Simulation summary

We ran DFT-r2SCAN on Sr3Al2Te2O12 (P-4m2) and found that its unit cell volume is 225.2 Å³ and its number of formula units Z is 1.